First-principles data

Crystal & Space group & Functional & Result \\
\hline
LuFeSn & F-43m & r2SCAN & unit cell volume (12 atoms) 269.2 Å³ \\
SrHfPd2 & P4/mmm & HSEsol & unit cell volume 85.09 Å³; number of atoms in the cell 4 \\